First-principles data

BaSrIrH5 (Imm2) | r2SCAN meta-GGA | total magnetic moment per atom: 0.00 μ_B/atom
NbPd (P4/mmm) | r2SCAN meta-GGA | total magnetic moment per atom: 0.00 μ_B/atom
ThCoIn5 (P4/mmm) | r2SCAN meta-GGA | total magnetic moment per atom: 0.00 μ_B/atom
YZrTaO6 (Cc) | r2SCAN meta-GGA | total magnetic moment per atom: 0.00 μ_B/atom
MgNi3B2 (P6/mmm) | r2SCAN meta-GGA | total magnetic moment per atom: 0.00 μ_B/atom
Li7CuF9 (Fmm2) | r2SCAN meta-GGA | total magnetic moment per atom: 0.00 μ_B/atom
ScMoGe (P4/nmm) | DFT (PBEsol) | total magnetic moment per atom: 0.00 μ_B/atom
BaSrTiO4 (P-1) | r2SCAN meta-GGA | total magnetic moment per atom: 0.00 μ_B/atom